Computed values

Compound & Symmetry & Functional & Result & experiment \\
\hline
Pt5MgSc4 & P4/mmm, no. 123 & DFT-r2SCAN & energy above hull 10 meV/atom; cohesive energy 5.86 eV/atom; states at Fermi level 0.46 per eV per atom; unenhanced Sommerfeld coefficient 10.8 mJ/(mol K²); density 11.32 g/cm³; formation energy with spin-orbit coupling -1.206 eV/atom & - \\
Heusler GaVFe2 & - & DFT-r2SCAN & energy above hull 16 meV/atom; cohesive energy 4.37 eV/atom; states at Fermi level 0.35 per eV per atom; unenhanced Sommerfeld coefficient 3.28 mJ/(mol K²); density 7.93 g/cm³ & - \\
InRu2Si & P4/mmm, no. 123 & DFT-r2SCAN & energy above hull 62 meV/atom; cohesive energy 5.26 eV/atom; states at Fermi level 0.53 per eV per atom; unenhanced Sommerfeld coefficient 5.04 mJ/(mol K²); density 9.97 g/cm³ & - \\
Sn6Fe6Dy & Cmcm, no. 63 & DFT-r2SCAN & energy above hull 67 meV/atom; states at Fermi level 0.36 per eV per atom; unenhanced Sommerfeld coefficient 11.0 mJ/(mol K²); density 8.85 g/cm³; net moment without 4f moments 0.00 μB per formula unit & - \\
ω-Fe & P6/mmm & DFT-r2SCAN & energy above hull 144 meV/atom; cohesive energy 4.52 eV/atom; states at Fermi level 0.66 per eV per atom; unenhanced Sommerfeld coefficient 1.55 mJ/(mol K²); density 7.55 g/cm³ & Fe (bcc, Im-3m): cohesive energy = 4.28 eV per atom (extrapolated to 0 K); Fe (phase not stated): Sommerfeld coefficient = 5 mJ/(mol K²) (1 to 20 K); Fe (α, Im-3m): density = 7.87 g/cm³ \\
CoTeS & P3m1, no. 156 & r2SCAN+rVV10 & energy above hull 137 meV/atom; cohesive energy 3.76 eV/atom; states at Fermi level 0.46 per eV per atom; unenhanced Sommerfeld coefficient 3.24 mJ/(mol K²); density 6.47 g/cm³; formation energy with spin-orbit coupling -0.237 eV/atom & - \\
Au7Pd5 & C2/m, no. 12 & DFT-r2SCAN & energy above hull 45 meV/atom; cohesive energy 3.77 eV/atom; states at Fermi level 0.40 per eV per atom; unenhanced Sommerfeld coefficient 11.4 mJ/(mol K²); density 15.97 g/cm³; formation energy with spin-orbit coupling -0.070 eV/atom & - \\
Ta4V3Rh & P4/mmm & DFT-r2SCAN & energy above hull 66 meV/atom; cohesive energy 6.60 eV/atom; states at Fermi level 0.91 per eV per atom; unenhanced Sommerfeld coefficient 17.20 mJ/(mol K²); density 13 g/cm³; formation energy with spin-orbit coupling -0.198 eV/atom & - \\
Pt8LaCaB2 & P6/mmm, no. 191 & DFT-r2SCAN & energy above hull 84 meV/atom; cohesive energy 6.09 eV/atom; states at Fermi level 0.34 per eV per atom; unenhanced Sommerfeld coefficient 9.7 mJ/(mol K²); density 14.71 g/cm³; formation energy with spin-orbit coupling -0.736 eV/atom & - \\
Np3CaCs3S8 & R-3m, no. 166 & r2SCAN+rVV10 & energy above hull 15 meV/atom; cohesive energy 4.84 eV/atom; states at Fermi level 0.27 per eV per atom; unenhanced Sommerfeld coefficient 9.4 mJ/(mol K²); density 5.02 g/cm³; formation energy with spin-orbit coupling -1.899 eV/atom & - \\
V3MnGa & C2/m & DFT-r2SCAN & energy above hull 100 meV/atom; cohesive energy 4.19 eV/atom; states at Fermi level 0.39 per eV per atom; unenhanced Sommerfeld coefficient 4.60 mJ/(mol K²); density 6.74 g/cm³ & - \\
AgPt5 & Cmmm, no. 65 & DFT-r2SCAN & energy above hull 35 meV/atom; cohesive energy 5.20 eV/atom; states at Fermi level 1.01 per eV per atom; unenhanced Sommerfeld coefficient 14.22 mJ/(mol K²); density 19.33 g/cm³; formation energy with spin-orbit coupling 0.015 eV/atom & - \\
Ba2Ru2As2N & C2/m & DFT-r2SCAN & energy above hull 18 meV/atom; cohesive energy 4.69 eV/atom; states at Fermi level 0.46 per eV per atom; unenhanced Sommerfeld coefficient 7.56 mJ/(mol K²); density 6.95 g/cm³ & - \\
GaAgRhBa2 & P4/nmm, no. 129 & DFT-r2SCAN & energy above hull 76 meV/atom; cohesive energy 3.47 eV/atom; states at Fermi level 0.51 per eV per atom; unenhanced Sommerfeld coefficient 6.00 mJ/(mol K²); density 5.69 g/cm³ & - \\
Ti7Al2O15 & C2/m, no. 12 & DFT-r2SCAN & energy above hull 5 meV/atom; cohesive energy 6.70 eV/atom; states at Fermi level 0.28 per eV per atom; unenhanced Sommerfeld coefficient 16.1 mJ/(mol K²); density 4.17 g/cm³ & - \\
AlCuHo & P-62m, no. 189 & DFT-r2SCAN & energy above hull 0.0 meV/atom; states at Fermi level 0.59 per eV per atom; unenhanced Sommerfeld coefficient 4.17 mJ/(mol K²); density 7.61 g/cm³ & - \\